orthorhombic Sc2HfN (space group Immm, no. 71), +2.4% biaxial strain in the (001) plane, other dimensions held by r2SCAN+SOC -> N(E) within ~0.2 eV of E_F 0.720 states/eV per atom, Fermi velocity averaged over the Fermi surface 2.714 10⁵ m/s
tetragonal Cu2HgMnSe4 (space group I-42m, no. 121) by HSE06 -> calculated bandgap E_g for a single spin orientation 2.16 eV